Computed values

[HSE06] C9H12CuN2O7 [P-1]: calculated minimum direct band gap = 4.22 eV
[PBEsol] Co2AgCu [R-3m], spins up-down-up-down (remark: doubtful): energy referenced to the solution from a parallel initial spin alignment = 177.5 meV per Co atom
[r2SCAN] MgIr2Zn6 [R-3m]: average net Bader charge per Mg atom = 1.59 e, average net Bader charge per Ir atom = -1.18 e, average net Bader charge per Zn atom = 0.13 e
[r2SCAN] ScAlIrO6 [P-31c]: energy above the convex hull = 56 meV atom⁻¹, cohesive energy = 5.80 eV/atom, crystallographic density D_x = 6.22 g/cm^3, energy of formation including the spin-orbit interaction = -2.280 eV/atom, spin-orbit-corrected cohesive energy E_coh = 5.73 eV/atom
[r2SCAN+rVV10] NaAg3ZrTe4 [P-43m]: V/N = 31.9 Å³ per atom
[r2SCAN] Hf2Fe5B4 [Fmmm]: electric field gradient V_zz at Hf = 6.59 ×10²¹ V/m², EFG asymmetry parameter η at the Hf site = 0.21, Hf quadrupolar coupling constant C_Q (absolute value) = 537 MHz, highest zero-field quadrupole resonance frequency of the Hf nuclei = 115 MHz, electric field gradient V_zz at B = 1.27 ×10²¹ V/m², EFG asymmetry parameter η at the B site = 0.73
[r2SCAN+rVV10] MgCd2Se2S [Cmc21], neutral S vacancy (V_S), S-rich: formation energy before geometry optimization = 4.28 eV, change in net magnetic moment = 0.0 μ_B
[r2SCAN+rVV10] Sn3Se2S2 [C2/m]: energy above the convex hull = 44 meV atom⁻¹, cohesive energy = 3.59 eV/atom, crystallographic density D_x = 4.92 g/cm^3, energy of formation including the spin-orbit interaction = -0.445 eV/atom
[r2SCAN+D3(BJ)-ATM] CaCdZn2Te4 [R3m]: formation enthalpy = -0.75 eV/atom
[r2SCAN] Ca2FeAgN [P4/mmm]: R(450 nm) = 52 %, R(550 nm) = 54 %, R(633 nm) = 45 %, R(650 nm) = 43 %
[r2SCAN] Bi5Ge2O12 [C2/m] (remark: the magnetic order is undecided): maximum local moment m_max = 0.14 μ_B, magnetisation μ_0M = 0.04 T, magnitude of the spin polarisation of the Fermi-level density of states = 3 %, ferromagnetic stabilization energy relative to the lowest competing magnetic order = 1 meV per magnetic atom
[HSE06] zircon-type HfSiO4, N-Al pair (N_O–Al_Si): μ_spin(q = +3) = 1 μ_B, μ_spin(q = -1) = 1 μ_B, μ_spin(q = -2) = 0 μ_B
[r2SCAN+rVV10] BaAgBi [P63/mmc] (remark: may be too low, without LO-TO splitting): upper limit of the phonon spectrum = 137 1/cm
[r2SCAN] CaCuZn2 [R3m]: unscreened Drude plasma frequency ħω_p = 6.55 eV, minimum unscreened ħω_p over polarizations = 4.21 eV, energy of the lowest-lying plasmon = 3.30 eV, width of the transparency window above the plasmon = 0.00 eV, −ε_1/ε_2 at 633 nm = 1.3, solar absorptance of an opaque sample = 27 %
[r2SCAN+rVV10] MgZrSb2 [P-3m1]: real part of the dielectric function at 633 nm = 3.7, imaginary part of the dielectric function at 633 nm = 9.3
[r2SCAN and r2SCAN+rVV10] ZnGa2Te2Se2 [P1] (remark: signs depend on the cell's orientation): electro-optic tensor element r42 = -0.89 pm/V, electro-optic tensor element r23 = -0.85 pm/V, electro-optic tensor element r51 = 0.52 pm/V, electro-optic tensor element r11 = 0.48 pm/V, electro-optic tensor element r13 = 0.46 pm/V, electro-optic tensor element r33 = -0.45 pm/V
[PBEsol] Fe [Fm-3m], +1.5% uniaxial strain along [111], other dimensions held (remark: doubtful): total magnetic moment per atom = 0.46 Bohr magnetons per atom [lab value: unstrained Fe (bcc α): saturation moment per atom = 2.2 μB]
[DD-r2SCANH with spin-orbit coupling] pyrite-type CdSe2: calculated energy gap = 1.63 eV
[r2SCAN] MnIrZn2 [Fm-3m]: occupation n_3d per Mn atom = 5.7, E_F-referenced center of mass of the occupied Mn 3d partial DOS = -3.38 eV, occupation n_5d per Ir atom = 8.5, E_F-referenced center of mass of the occupied Ir 5d partial DOS = -2.76 eV, occupation n_3d per Zn atom = 10, E_F-referenced center of mass of the occupied Zn 3d partial DOS = -7.54 eV
[r2SCAN] MgRuO4 [Pnc2], at 600 K: a-axis lattice thermal conductivity of a single 100 nm grain = 2.9 W/mK, single-grain lattice thermal conductivity κ_l (b axis, 100 nm grain) = 3.8 W/mK, lattice contribution to the thermal conductivity along c within one grain of size 100 nm = 4.7 W/mK
[r2SCAN+rVV10] La2ZnTe [Cmcm]: mean Bader basin volume V_Bader of La = 26.7 Å^3, mean Bader basin volume V_Bader of Zn = 30.3 Å^3, mean Bader basin volume V_Bader of Te = 40.9 Å^3
[r2SCAN+rVV10] Rb5GdO4 [Pmmn]: magnetisation μ_0M = 0.33 T
[r2SCAN+rVV10] CaAu2F12 [C2]: m* of holes at 7° from the a-axis = 5.8 m_e, valence-band hole effective mass at an angle of 7° to the reciprocal axis c* = 18 m_e, hole mass along the b-axis = 21 m_e
[r2SCAN] Sr2Ag3Zn5 [P-4m2]: orbital-resolved DOS at E_F for Sr 4d (eV⁻¹ per Sr atom) = 0.75, orbital-resolved DOS at E_F for Ag 4d (eV⁻¹ per Ag atom) = 0.033, orbital-resolved DOS at E_F for Zn 3d (eV⁻¹ per Zn atom) = 0.006